First-principles data

IrMnTiGe (space group F-43m, no. 216), T = 600 K
functional: DFT (r2SCAN)
phonon frequency at which cumulative κ_lat reaches 50% of the total: 88 1/cm
phonon frequency at which cumulative κ_lat reaches 90% of the total: 223 1/cm

Ru4Sr4O11 (space group P1, no. 1)
functional: DFT (r2SCAN)
logarithmic derivative of the magnetic moment with respect to volume: -0.02
bulk modulus B: 150 GPa

CoLaSi2 (space group Cmcm, no. 63), (110) face
functional: DFT (r2SCAN)
remark: on (110), nearest to La and Si
dissociation barrier of adsorbed NH3 (r2SCAN): 0.76 eV
ETS for NH3 dissociation in r2SCAN: -0.05 eV
r2SCAN energy of NH3 fragments coadsorbed on neighboring sites: -1.33 eV

Y3RhSe2 (space group Immm)
functional: DFT (r2SCAN)
rhodium electric field gradient (Vzz): -11.9 ×10²¹ V/m²
electric field gradient asymmetry η at the rhodium nucleus: 0.17
selenium electric field gradient (Vzz): 2.62 ×10²¹ V/m²
electric field gradient asymmetry η at the selenium nucleus: 0.06

C10H13ClN3O3P (space group P-1)
functional: r2SCAN+rVV10
2p-projected electron count per C site in the occupied bands: 2.8
normalized first moment of the occupied C 2p projected density of states about the VBM: -4.94 eV
1s-projected electron count per H site in the occupied bands: 0.7
normalized first moment of the occupied H 1s projected density of states about the VBM: -5.29 eV
3p-projected electron count per P site in the occupied bands: 1.3
normalized first moment of the occupied P 3p projected density of states about the VBM: -6.40 eV

WMg3N3 (space group Cmcm, no. 63)
functional: DFT (r2SCAN)
B/G: 1.53
longitudinal wave velocity: 6.66 km/s
shear wave velocity: 3.94 km/s
average acoustic velocity: 4.36 km/s
Debye characteristic temperature: 575 K
κph,min: 1.6 W/m·K

PdIrMgY (space group F-43m, no. 216)
functional: DFT (r2SCAN)
density of states at the Fermi energy including spin-orbit interaction: 0.24 per eV per atom

Zn2IrRuMg2 (space group Amm2, no. 38), SL with (m, n) = (1, 1)
functional: DFT (r2SCAN)
DOS within ~0.4 eV of EF: 0.416 states/eV per atom
spin polarisation near the Fermi level: -20.15 %
highest spin moment of any atom: 0.778 Bohr magnetons